Task: estimate the r2SCAN meta-GGA result for Dy2MgSi2 (No. 127).
Answer: volume of the conventional unit cell 215.3 Å³ and number of formula units Z 2

Task: estimate the DFT-LDA result for HgSnAs2 (I-42d).
Answer: volume of the conventional unit cell 437.1 Å³ and number of atoms in the cell 16

Task: estimate the r2SCAN meta-GGA result for TaNbCo6 (No. 225).
Answer: volume of the conventional unit cell 373.6 Å³ and number of formula units Z 4

Task: estimate the DFT (PBEsol) result for Ta2MnFe (No. 123).
Answer: volume of the conventional unit cell 55.35 Å³ and number of atoms in the cell 4